| Formula | Space group | System | Theory | Remark | Result |
|---|---|---|---|---|---|
| C2/c SrGa₄O₇(001) covered by Pm-3m LuPd(110) | - | - | r2SCAN+rVV10 with HSE06 band edges | this method failed a lab check: a barrier's change between two metals on one substrate | Ec − EF at the interface 0.61 eV; EF − Ev at the interface 3.76 eV |
| Mg2SbN | R-3m | - | r2SCAN | - | ħω_p 6.43 eV; RMS Fermi velocity 16.6 ×10⁵ m/s; electrical resistivity times electron MFP 19.8 ×10⁻¹⁶ Ω m²; ħω_p,min 0.35 eV; highest plasma frequency ωp in any direction 7.88 eV; product of bulk resistivity and mean free path (ρ0λ) along the optimal axis 13.2 ×10⁻¹⁶ Ω m² |
| Ba3Au8Ga3 | C2/m | - | r2SCAN | - | g(EF) 0.49 per eV per atom |
| fluorite-type strontium chloride | Fm-3m, #225 | conduction-band electrons | HSE06 + spin-orbit coupling | - | Seebeck coefficient (1e+18 cm⁻³ doping, 900 K) -639 uV/K; Seebeck coefficient (1e+19 cm⁻³ doping, 900 K) -444 uV/K; Seebeck coefficient (1e+20 cm⁻³ doping, 900 K) -266 uV/K; Seebeck coefficient (1e+21 cm⁻³ doping, 900 K) -123 uV/K |
| Sc₄IrPt₂ | R-3m, #166 | - | r2SCAN | - | ε1 at 633 nm -2.1; imaginary part of the dielectric function at 633 nm 18 |
| Ag₃PSe₄ | I-42m, #121 | conduction-band electrons | r2SCAN + spin-orbit coupling | The undoped crystal's own electrons and holes change the coefficient by 10 μV/K or more up to 10¹⁸ per cm³ at 900 K, and the second set's often at heavier doping and lower temperature too. Those values hang on the gap, and on giving electrons and holes the same relaxation time. r2SCAN usually makes a gap too narrow. HSE06 gives these bands a gap of 1.29 eV | Seebeck coefficient (1e+18 cm⁻³ doping, 600 K) -319 uV/K; Seebeck coefficient (1e+19 cm⁻³ doping, 600 K) -147 uV/K; Seebeck coefficient (1e+20 cm⁻³ doping, 600 K) -63 uV/K |
| CaSn(PO4)2 | P-3 | - | HSE06 | - | calculated direct band gap 6.02 eV; calculated energy gap including spin-orbit interaction 5.75 eV; calculated spin-orbit-corrected direct band-gap energy 6.00 eV |
| HfZrSe2Te2 | Pm | sheet, 4 layers | rVV10 | - | cleaving energy 0.4 J/m² |
| C₁₀H₈N₄ | P-1, #2 | - | r2SCAN+rVV10 | - | per-atom electron population of the occupied C(2p) states 2.7; occupied C 2p band center relative to the valence band maximum -4.71 eV; per-atom electron population of the occupied H(1s) states 0.7; occupied H 1s band center relative to the valence band maximum -5.62 eV; per-atom electron population of the occupied N(2p) states 3.4; occupied N 2p band center relative to the valence band maximum -3.64 eV |
| calcite-type scandium borate | - | Ge_{B} | HSE06 | - | transition level ε(1+/1-) measured from the VBM 4.48 eV; transition level ε(1+/1-) measured down from the CBM 1.82 eV |
| (110) ordered Rb₀.₂K₀.₈F surface | C2/m, #12 | film 10.8 angstroms in thickness | HSE06 | - | E_vac − E_CBM 0.8 eV |
| MgLa₂SnO₆ | R-3, #148 | - | DSH | - | calculated E_gap 7.0 eV |
| I-42m Cu₂ZnSiTe₄(001) covered by P6/mmm LaGa₂(10-12) | - | - | r2SCAN+rVV10 | this method failed a lab check: work of separation | W_sep 1.72 J/m² |
| Li₂BeCl₄ | I-42m, #121 | - | HSE06 | - | calculated E_gap 7.6 eV |
| KCeP₂S₆ | P2₁/c, #14 | - | r2SCAN | - | mean Bader charge on potassium atoms 0.85 e; mean Bader charge on cerium atoms 1.95 e; mean Bader charge on phosphorus atoms 1.40 e; mean Bader charge on sulfur atoms -0.93 e |
| B₂AsP | I-42d, #122 | conduction-band electrons | HSE06 + spin-orbit coupling | - | Seebeck coefficient (1e+18 cm⁻³ doping, 600 K) -595 uV/K; Seebeck coefficient (1e+19 cm⁻³ doping, 600 K) -399 uV/K; Seebeck coefficient (1e+20 cm⁻³ doping, 600 K) -214 uV/K; Seebeck coefficient (1e+21 cm⁻³ doping, 600 K) -77 uV/K |
| (110) cadmium diarsenide surface | I4₁22, #98 | terminated by a half-occupied layer of Cd, with 2 As beneath, from the bulk band edges | HSE06 | - | VBM depth below vacuum 4.5 eV |
| Sr₅Ca₂Sn₃N₂ | Cmmm, #65 | - | r2SCAN | - | average Bader volume of Sr 20.5 Å3; average Bader volume of Ca 16.3 Å3; average Bader volume of Sn 51.7 Å3; average Bader volume of N 21.7 Å3 |
| Rh3CuZn4 | Cmcm | - | PET-OMat-S (machine-learned potential) | - | minimum optical phonon frequency ω_min at the Γ point (imaginary modes negative) 62.67 1/cm |
| NbRuRhAu | Pmmm, #47 | - | r2SCAN | - | magnetisation μ0M 0.065 T; spin polarization at the Fermi level -5 % |
| Ba₂Fe₂As₄O₁₁ | I4/mcm, #140 | - | HSE06 | - | calculated E_gap 3.8 eV |
| Mg₄Pd₃Zn | P4/mmm, #123 | - | r2SCAN | - | reflectance trough wavelength 570 nm; reflectance at the dip minimum 68 % |
| Pt₂Cu₃Ga₈ | Cmmm, #65 | - | r2SCAN | - | ε1 at 633 nm -8.9; imaginary part of the dielectric function at 633 nm 23 |
| NiIn₂Se₄ | P1, #1 | 600 K | r2SCAN+rVV10 | - | wavenumber below which vibrational modes carry 50% of the heat current 33 1/cm; wavenumber below which vibrational modes carry 90% of the heat current 67 1/cm |